At the r2SCAN level, Nb4AlC3 (P63/mmc) shows a mean on site force constant (Nb) of 281 N/m, a mean on site force constant (Al) of 93 N/m and a mean on site force constant (C) of 253 N/m.
At the HSE06 level, Ta3HfC4 (Pmmm, no. 47) shows a lowest optical phonon at the zone centre (negative if imaginary) of 90.62 cm⁻¹.
According to r2SCAN+rVV10, P63/mmc Mg(10-10) on Pca21 ZrO2(100) has a shortest distance across of 2.00 Å and an interface dipole of -0.0355 eV.
According to r2SCAN, Y3CrAl3Si2 (P-62m, no. 189) has a bulk modulus of 91 GPa.
At the r2SCAN+rVV10 with HSE06 band edges level, Ag vacancy in Ag2CdSnSeS3 (Cm) (in the growth that favours it most) shows a formation energy with Fermi level in mid gap of 0.54 eV.
According to r2SCAN+rVV10, C13H15BrNO5Re (P-1, no. 2) has an electrons per atom (filled shells, C 2p) of 2.7, a band centre from the valence band top (filled shells, C 2p) of -5.25 eV, an electrons per atom (filled shells, O 2p) of 4.5, a band centre from the valence band top (filled shells, O 2p) of -5.35 eV, an electrons per atom (filled shells, Br 4p) of 5.6 and a band centre from the valence band top (filled shells, Br 4p) of -1.21 eV.
At the r2SCAN+rVV10 level, the (211) surface plane of ordered MgIn0.2Al1.8Te4 (I-4, no. 82) shows a surface energy of 0.50 J/m2.
At the r2SCAN with spin–orbit coupling level, conduction-band electrons in CaBi2HfO6 (R3, no. 146) shows a Seebeck coefficient at 600 K (doping 1e+18 per cm³) of -663 μV/K, a Seebeck coefficient at 600 K (doping 1e+19 per cm³) of -465 μV/K, a Seebeck coefficient at 600 K (doping 1e+20 per cm³) of -270 μV/K and a Seebeck coefficient at 600 K (doping 1e+21 per cm³) of -96 μV/K.
At the HSE06 level, a silicon-on-hafnium substitution neighboring a magnesium-on-hafnium substitution in baddeleyite-type HfO2 (remark: some electrons of Mg_Hf–Si_Hf(-4) may be the host's own; Mg_Hf–Si_Hf(-4) may not be converged; shallow levels aren't counted) shows a lowest stable charge of -4 e.
According to r2SCAN shifted to the HSE06 gap, ZnTi(SO4)3 (R3c, no. 161) has a refractive index at 589 nm (across c) of 1.78 and a refractive index at 589 nm (along c) of 1.79.
At the r2SCAN+rVV10 level, Na2PuSn3Se6 (C2/m, no. 12) shows an energy above hull of 46 meV/atom, a cohesive energy of 3.69 eV/atom, a density of 5.87 g/cm³ and a formation energy with spin-orbit coupling of -0.973 eV/atom.
At the HSE06, as a correction to r2SCAN level, the (100) surface of SrHfSiO5 (C2/c) (against: GaN) shows a surface ionisation energy by HSE06 of 7.39 eV and a surface electron affinity by HSE06 of 0.93 eV.
At the r2SCAN+U level, CuNiV4O12 (C2, no. 5) shows a hole mass (at 8° from the normal to the ab plane) of 15 m_e.
At the r2SCAN+rVV10 with HSE06 band edges level, a selenium-on-antimony substitution in anti-K2NiF4-type Ca4Sb2O (at the allowed chemical potentials that minimize its formation energy) shows a formation energy with Fermi level at valence band top (charge +1) of -0.75 eV and a formation energy with Fermi level at valence band top (charge 0) of 0.78 eV.
At the r2SCAN level, BaLaIn2 (P4/mmm, no. 123) shows a reflectance (450 nm) of 55 %, a reflectance (550 nm) of 64 %, a reflectance (633 nm) of 63 % and a reflectance (650 nm) of 63 %.
According to r2SCAN with hybrid band edges, the a-In0.7B0.3O1.09N0.27/4H-SiC interface (remark: a learned potential made the glass; this method failed a lab check: barrier for electrons) has an electron barrier of -1.648 eV.
According to r2SCAN, Li2CuSn (F-43m, no. 216) has an interband ε2 (0.5 eV) of 40, an interband ε2 (0.75 eV) of 8.7, an interband ε2 (1 eV) of 3.2, an interband ε2 (1.25 eV) of 1.7, an interband ε2 (1.5 eV) of 1.0 and an interband ε2 (2 eV) of 0.54.
According to r2SCAN+U, Fr2KCeF6 (Fm-3m, no. 225) has an electron density of states mass of 0.36 m_e, an effective density of conduction states at 300 K of 5.3e+18 per cm³, a distance to the next conduction band of its spin of 0.33 eV, a distance to the conduction bottom of the other spin of 0.02 eV, a hole density of states mass of 29 m_e and an effective density of valence states at 300 K of 3.9e+21 per cm³.
According to r2SCAN+rVV10 with HSE06 band edges, a hydrogen interstitial defect in PNF2 (Cmc2_1, no. 36) (at the allowed chemical potentials that minimize its formation energy) has a formation energy with Fermi level in mid gap of 2.07 eV.
At the HSE06 level, BaC4O4 (I4_1/amd, no. 141) shows a calculated band gap of 5.67 eV.
At the r2SCAN level, PrCo2In (Pmma, no. 51) shows an electrons per atom (filled shells, Pr 5d) of 2.4, a band centre from the Fermi level (filled shells, Pr 5d) of -2.26 eV, an electrons per atom (filled shells, Co 3d) of 7.7, a band centre from the Fermi level (filled shells, Co 3d) of -2.82 eV, an electrons per atom (filled shells, In 5s) of 1.2 and a band centre from the Fermi level (filled shells, In 5s) of -5.96 eV.
At the PBEsol+D3(BJ) level, CClF3 (Cmc2_1, no. 36) (at a pressure of 4 GPa) shows a lowest optical phonon at the zone centre (negative if imaginary) of 51.53 cm⁻¹.
At the LDA level, C10H6O6 (C2/c, no. 15) (at a pressure of 4.5 GPa) shows a hole mass (harmonic mean over directions) of 1.724 m_e.
According to r2SCAN+rVV10 with HSE06 band edges, I4/mmm Sr2ZnN2(110) on P-62m SrAs(10-10) has a valence offset (film less substrate) of -0.888 eV and a conduction offset (film less substrate) of 0.161 eV.